CrAlF6 (Fm-3m) by DFT (r2SCAN) → volume of the conventional unit cell (32 atoms) 405.3 Å³
NiPS (P41212) by DFT (r2SCAN) → volume of the conventional unit cell (Z = 8) 384.2 Å³